Task: estimate the G0W0 with spin-orbit coupling result for Na4CdP2 (space group Cc, no. 9).
Answer: calculated E_gap 1.46 eV

Q: What does r²SCAN give for CeNiGe2 (space group Cmcm)?
A: The calculated E_gap is 0.00 eV.
Experiment gives CeNiGe2 (Cmcm) a band gap of 0 eV (a metal, no gap).